According to r²SCAN, cubic Ce3Cu3Sb4 (space group I-43d) has a volume of the unit cell (Z = 4) of 943.2 Å³.

At the GGA-PBEsol level, trigonal MgCdZn4Te6 (space group P3m1) shows a volume of the unit cell of 358.0 Å³, a number of formula units Z of 1 and a volume per atom of 29.83 Å³.

At the PET-OMat-S (machine-learned potential) level, rhombohedral Cu3Ag3In2 (space group R-3m) shows a volume of the unit cell (hexagonal axes, 24 atoms) of 402.3 Å³.

At the GGA-PBEsol level, ScZn2 (space group P6/mmm) shows a volume of the unit cell of 49.99 Å³ and a number of atoms in the cell of 3.

At the r²SCAN level, hexagonal Sc6CuIn2 (space group P-62m) shows a volume of the unit cell of 202.1 Å³, a number of formula units Z of 1 and a volume per atom of 22.46 Å³.

At the MACE-MPA-0 (machine-learned potential) level, rhombohedral ordered Al0.5In1.5O3 (space group R3) shows a volume of the unit cell (hexagonal axes, 30 atoms) of 357.0 Å³.

At the PBEsol+SOC level, Sn3Ge3Si4 (space group Imm2) shows a volume of the unit cell (20 atoms) of 499.4 Å³.

At the r²SCAN level, orthorhombic SrCaTi2O6 (space group Pmc21) shows a volume of the unit cell of 232.2 Å³, a number of atoms in the cell of 20 and a volume per atom of 11.61 Å³.